Task: estimate the DFT (PBEsol) result for MnGeN<sub>2</sub> (P6<sub>3</sub>/mmc).
Answer: frequency of the lowest Γ-point optical mode (negative values denote imaginary frequencies) 62.48 cm^-1

Q: What does r2SCAN meta-GGA give for the tungsten molybdenum nickel boride W<sub>2</sub>MoNiB<sub>3</sub> (Cmcm)?
A: The average partial charge on tungsten by Bader partitioning is 0.88 e, the average partial charge on molybdenum by Bader partitioning is 0.83 e, the average partial charge on nickel by Bader partitioning is -0.28 e and the average partial charge on boron by Bader partitioning is -0.77 e.